First-principles data

At the PBE level, HfSiC2 [P63mc] shows a cell volume V of 106.1 Å³ and a number of formula units Z of 2.